DFT results

| crystal | symmetry | functional | result |
|---|---|---|---|
| NaGdP4O12 | P21/c | DFT (r2SCAN) | cell volume (72 atoms) 920.9 Å³ |
| Mo-Ni compound MoNi<sub>5</sub> | Cmmm, orthorhombic | DFT (r2SCAN) | conventional cell volume (12 atoms) 134.4 Å³ |
| Pd3Au2Ga2 | C2/m | DFT-PBEsol | cell volume V (Z = 2) 218.8 Å³ |
| Zr2Sn | Cmmm | DFT-PBEsol | volume of the conventional unit cell (Z = 4) 258.3 Å³ |
| niobium vanadium sulfide (NbV<sub>3</sub>S<sub>12</sub>) | P1, triclinic | rev-vdW-DF2 | unit cell volume 277.5 Å³; number of formula units Z 1 |
| RbInCrCl6 | C2 | r2SCAN+U+rVV10 | unit-cell volume 531.0 Å³; number of atoms in the cell 18 |
| wurtzstannite SnZnCu<sub>2</sub>S<sub>4</sub> | - | DFT (r2SCAN) | cell volume V (Z = 2) 317.3 Å³; volume per atom 19.83 Å³ |
| Ag8Si | I4/mmm | DFT (r2SCAN) | unit-cell volume (18 atoms) 305.9 Å³; volume per atom 17.00 Å³ |
| K2NiF4-type Ca2SiO4 | I4/mmm | M06-SX | unit cell volume 149.3 Å³; number of atoms in the cell 14; volume per atom 10.67 Å³ |
| Zr8NiPtGa2 | P422 | DFT (r2SCAN) | unit cell volume 238.8 Å³; number of formula units Z 1 |
| potassium lead oxide (K<sub>2</sub>PbO<sub>2</sub>) | P-1, triclinic | DFT (r2SCAN) | unit-cell volume (20 atoms) 450.0 Å³ |
| Au<sub>3</sub>La<sub>3</sub>As<sub>2</sub>PH<sub>3</sub> | R3, rhombohedral | vdW-DF2 | unit-cell volume (hexagonal axes, 36 atoms) 751.5 Å³ |
| potassium thallium vanadium chloride (KTl<sub>2</sub>VCl<sub>6</sub>) | R-3, rhombohedral | r2SCAN+U+rVV10 | volume of the conventional unit cell (hexagonal axes, 30 atoms) 838.2 Å³ |
| Be<sub>4</sub>TeO<sub>7</sub> | F-43m, cubic | MACE-MPA-0 (machine-learned potential) | unit-cell volume (48 atoms) 449.7 Å³ |
| strontium calcium oxide (Sr<sub>3</sub>CaO<sub>4</sub>) | Pm-3m, cubic | DFT (r2SCAN) | unit-cell volume (8 atoms) 131.1 Å³; volume per atom 16.39 Å³ |
| ScZrBi | I4/mmm | r2SCAN+SOC | unit-cell volume 290.0 Å³; number of atoms in the cell 12 |
| Co-Hg-Cd compound Co<sub>2</sub>Hg<sub>3</sub>Cd | Cmmm, orthorhombic | DFT-PBE | volume of the unit cell 244.4 Å³; number of formula units Z 2 |
| indium gallium aluminum phosphide (InGa<sub>2</sub>AlP<sub>4</sub>) | R3m, rhombohedral | AM05 | cell volume (hexagonal axes, 24 atoms) 517.1 Å³ |
| SnGeO4 | Cmmm | DFT-PBEsol | unit cell volume (12 atoms) 129.3 Å³; volume per atom 10.78 Å³ |
| hexagonal-diamond Ge | - | GFN1-xTB (tight binding) | volume of the conventional unit cell (4 atoms) 97.41 Å³; volume per atom 24.35 Å³ |
| calcium potassium iodide (CaK<sub>2</sub>I<sub>4</sub>) | C2/m, monoclinic | DFT-PBEsol | unit-cell volume (Z = 2) 569.9 Å³ |
| Ta-Mn-Al compound TaMn<sub>2</sub>Al | Fm-3m, cubic | DFT-PBE | conventional cell volume (16 atoms) 216.2 Å³; volume per atom 13.51 Å³ |
| scandium molybdenum carbide (Sc<sub>2</sub>MoC<sub>2</sub>) | C2/c, monoclinic | DFT (r2SCAN) | cell volume 281.0 Å³; number of formula units Z 4 |
| t-VLaO<sub>4</sub> | - | hybrid DFT (HSE06) | unit-cell volume 362.9 Å³; number of formula units Z 4 |